DFT results

Q: What does PBE+D3(BJ) give for ordered W0.5Mo0.5Se2 (P-6m2, no. 187)?
A: The volume of the unit cell (6 atoms) is 118.8 Å³.

Task: estimate the LAK result for orthorhombic GeS (Pnma, no. 62).
Answer: unit cell volume (8 atoms) 196.9 Å³ and volume per atom 24.61 Å³

Q: What does r2SCAN+rVV10 give for Cs2SrMnBr6 (P-3m1, no. 164)?
A: The conventional cell volume (10 atoms) is 363.5 Å³.

Q: What does LDA give for ZnSnN2 (R3m, no. 160)?
A: The unit cell volume (hexagonal axes, Z = 3) is 159.9 Å³.

Task: estimate the GGA-PBEsol result for BaSrAl4O8 (P1, no. 1).
Answer: conventional cell volume 199.5 Å³ and number of formula units Z 1

Q: What does r²SCAN give for TiRuWN3 (Pm, no. 6)?
A: The volume of the conventional unit cell (12 atoms) is 122.3 Å³.

Task: estimate the GGA-PBEsol result for HfPtIn (P-62m, no. 189).
Answer: cell volume V 169.0 Å³ and number of atoms in the cell 9

Q: What does PBEsol+D3 give for 2H-CuInO2 (P63/mmc)?
A: The volume of the unit cell is 107.8 Å³ and the number of atoms in the cell is 8.

Q: What does r²SCAN give for BaMgPt2O6 (P-31m)?
A: The cell volume is 150.0 Å³ and the number of atoms in the cell is 10.

Task: estimate the LDA result for RbCd4P2As (R-3m, no. 166).
Answer: volume of the conventional unit cell (hexagonal axes, 24 atoms) 583.1 Å³

Q: What does r2SCAN+D3(BJ) give for Zn6Sb3BrCl2 (P31m, no. 157)?
A: The volume of the conventional unit cell (Z = 1) is 327.8 Å³ and the volume per atom is 27.32 Å³.

Q: What does r²SCAN give for EuIrCu (Imma, no. 74)?
A: The cell volume V is 212.0 Å³ and the number of atoms in the cell is 12.

Q: What does GGA-PBE give for Ta2WCN2 (Amm2, no. 38)?
A: The unit cell volume (Z = 2) is 138.4 Å³.

Q: What does rev-vdW-DF2 give for CaThSe3 (R-3, no. 148)?
A: The unit cell volume (hexagonal axes) is 930.0 Å³ and the number of formula units Z is 6.

Task: estimate the GGA-PBEsol result for Ti2W2Co3PtSi8 (C2/m, no. 12).
Answer: unit cell volume (Z = 2) 425.8 Å³

Q: What does r²SCAN give for V2Pd5Pt (I4/mmm, no. 139) (remark: not the ground state)?
A: The volume of the conventional unit cell (16 atoms) is 233.7 Å³ and the volume per atom is 14.60 Å³.

Task: estimate the r²SCAN result for Ni5Ga2Al (Cmmm).
Answer: volume of the unit cell (Z = 2) 183.0 Å³

Task: estimate the r²SCAN result for Ca2MgN2 (P21/c, no. 14).
Answer: volume of the conventional unit cell (Z = 4) 313.6 Å³ and volume per atom 15.68 Å³

Q: What does r²SCAN give for BaTiP2 (R-3m, no. 166)?
A: The unit-cell volume (hexagonal axes, 12 atoms) is 273.5 Å³.

Q: What does SevenNet-l3i5 (machine-learned potential) give for Cd5SSe3Te (R3m, no. 160)?
A: The unit-cell volume (hexagonal axes, 30 atoms) is 721.8 Å³ and the volume per atom is 24.06 Å³.

Task: estimate the MACE-MPA-0 (machine-learned potential) result for In2Al3P5 (Imm2).
Answer: unit cell volume 458.0 Å³ and number of atoms in the cell 20

Task: estimate the PET-OMat-S (machine-learned potential) result for YAu2Ge2 (I4/mmm, no. 139).
Answer: conventional cell volume 203.2 Å³ and number of formula units Z 2

Q: What does rev-vdW-DF2 give for Ge2BiSe3 (C2/m, no. 12)?
A: The cell volume (Z = 4) is 682.1 Å³ and the volume per atom is 28.42 Å³.

Q: What does r²SCAN give for BaPdS2 (Cmcm, no. 63)?
A: The cell volume V is 413.2 Å³, the number of formula units Z is 4 and the volume per atom is 25.82 Å³.